Simulation summary

optPBE-vdW run on BaSrBi4O12 (C2/m), -0.8% (001) biaxial strain (remark: doubtful) finished: m_h* (harmonic average over directions) = 4.118 m_e
r2SCAN meta-GGA run on La2Rh4Ga3Sn (P-4m2) finished: ε_2 at 3 eV excluding the intraband (Drude) term = 13, ε_2 at 5 eV excluding the intraband (Drude) term = 6.2